compound  symmetry  theory  result
C19H14NOPS  P-1  r2SCAN+rVV10  conventional cell volume (Z = 2) 787.4 Å³; volume per atom 10.64 Å³
Al8P3As5  Amm2  PBEsol  conventional cell volume (32 atoms) 702.7 Å³